{"compound": "Mg₃Ag₄In₂", "space_group": "P3̄m1", "method": "r²SCAN", "nearest neighbours (Ag–Ag) [Å]": 2.81, "nearest neighbours (Mg–Ag) [Å]": 2.82, "nearest neighbours (Ag–In) [Å]": 2.87}